DFT results

Compound; Symmetry; Functional; Remark; Result
Co4B6O13; I-43m; r2SCAN+U and HSE06; signs depend on the cell's orientation; piezoelectric stress coefficient (e14) -0.12 C/m²
kurgantaite (SrCaB₅O₉Cl·H₂O); -; r2SCAN; signs depend on the cell's orientation; "piezoelectric stress coefficient (e31) -0.13 C/m²; piezoelectric stress coefficient (e32) -0.07 C/m²; piezoelectric stress coefficient (e33) 0.79 C/m²; piezoelectric stress coefficient (e34) -0.11 C/m²; piezoelectric stress coefficient (e35) 0.09 C/m²; piezoelectric stress coefficient (e36) -0.07 C/m²"
orthorhombic Na₅WO₄N; Cmc2₁, no. 36; r2SCAN; signs depend on the cell's orientation; "piezoelectric stress coefficient (e15) 0.11 C/m²; piezoelectric stress coefficient (e24) -0.11 C/m²; piezoelectric stress coefficient (e31) 0.23 C/m²; piezoelectric stress coefficient (e32) 0.04 C/m²; piezoelectric stress coefficient (e33) -0.26 C/m²"
CuGaSnSe4; I-4; r2SCAN+rVV10 and r2SCAN; signs depend on the cell's orientation; "piezoelectric stress coefficient (e14) -0.13 C/m²; piezoelectric stress coefficient (e15) 0.11 C/m²; piezoelectric stress coefficient (e31) 0.05 C/m²; piezoelectric stress coefficient (e36) -0.13 C/m²"
orthorhombic GaAl₄P₅; Imm2, no. 44; r2SCAN; signs depend on the cell's orientation; "piezoelectric stress coefficient (e15) -0.02 C/m²; piezoelectric stress coefficient (e24) 0.02 C/m²; piezoelectric stress coefficient (e31) -0.02 C/m²; piezoelectric stress coefficient (e32) 0.02 C/m²; piezoelectric stress coefficient (e33) 0.00 C/m²"
hexagonal yttrium manganite; P6₃cm, no. 185; r2SCAN+U and HSE06; signs depend on the cell's orientation; "piezoelectric stress coefficient (e15) 0.39 C/m²; piezoelectric stress coefficient (e31) 0.02 C/m²; piezoelectric stress coefficient (e33) 0.25 C/m²"
rhombohedral Ni₂ScSbO₆; R3, no. 146; PBEsol+U; signs depend on the cell's orientation; "piezoelectric stress coefficient (e11) -0.15 C/m²; piezoelectric stress coefficient (e14) 0.00 C/m²; piezoelectric stress coefficient (e15) 0.39 C/m²; piezoelectric stress coefficient (e22) 0.22 C/m²; piezoelectric stress coefficient (e31) 0.00 C/m²; piezoelectric stress coefficient (e33) -0.21 C/m²"
tetragonal Ag₂CuAsS₄; I4̄, no. 82; r2SCAN; signs depend on the cell's orientation; "piezoelectric stress coefficient (e14) 0.45 C/m²; piezoelectric stress coefficient (e15) 0.00 C/m²; piezoelectric stress coefficient (e31) -0.01 C/m²; piezoelectric stress coefficient (e36) 0.13 C/m²"
tetragonal germanium ditelluride; I4̄2d, no. 122; r2SCAN+rVV10 and r2SCAN; signs depend on the cell's orientation; "piezoelectric stress coefficient (e14) -0.09 C/m²; piezoelectric stress coefficient (e36) 0.10 C/m²"
orthorhombic MgAlON; Pca2₁, no. 29; r2SCAN; signs depend on the cell's orientation; "piezoelectric stress coefficient (e15) 0.41 C/m²; piezoelectric stress coefficient (e24) 0.44 C/m²; piezoelectric stress coefficient (e31) 0.67 C/m²; piezoelectric stress coefficient (e32) 0.69 C/m²; piezoelectric stress coefficient (e33) -1.59 C/m²"
MnTiO3; R3c; r2SCAN+U and HSE06; signs depend on the cell's orientation; "piezoelectric stress coefficient (e15) 2.24 C/m²; piezoelectric stress coefficient (e22) 1.16 C/m²; piezoelectric stress coefficient (e31) 1.06 C/m²; piezoelectric stress coefficient (e33) 3.01 C/m²"
tetragonal BaCu₂V₂O₈; I4̄2d, no. 122; r2SCAN and HSE06; signs depend on the cell's orientation; "piezoelectric stress coefficient (e14) 0.05 C/m²; piezoelectric stress coefficient (e36) -0.51 C/m²"
triclinic Mg₃Fe₃(PO₄)₄; P1, no. 1; r2SCAN+U and HSE06; signs depend on the cell's orientation; "piezoelectric stress coefficient (e11) -0.01 C/m²; piezoelectric stress coefficient (e12) 0.01 C/m²; piezoelectric stress coefficient (e13) 0.03 C/m²; piezoelectric stress coefficient (e14) 0.01 C/m²; piezoelectric stress coefficient (e15) -0.01 C/m²; piezoelectric stress coefficient (e16) 0.00 C/m²"
TiRhAs; F-43m; r2SCAN; signs depend on the cell's orientation; piezoelectric stress coefficient (e14) -0.44 C/m²
orthorhombic Ba₂ScInS₅; Cmc2₁, no. 36; r2SCAN+rVV10 and r2SCAN; signs depend on the cell's orientation; "piezoelectric stress coefficient (e15) 0.02 C/m²; piezoelectric stress coefficient (e24) 0.11 C/m²; piezoelectric stress coefficient (e31) -0.04 C/m²; piezoelectric stress coefficient (e32) 0.25 C/m²; piezoelectric stress coefficient (e33) 0.23 C/m²"
monoclinic MnFe₃Te₄; Cm, no. 8; r2SCAN+U and HSE06; signs depend on the cell's orientation; "piezoelectric stress coefficient (e31) 0.11 C/m²; piezoelectric stress coefficient (e32) -0.05 C/m²; piezoelectric stress coefficient (e33) 0.00 C/m²; piezoelectric stress coefficient (e35) -0.03 C/m²"